Formula, Method, Unit-cell volume (Z = 4) [Å³]
B3 BeTe, PBEsol+D3(BJ)+SOC, 170.5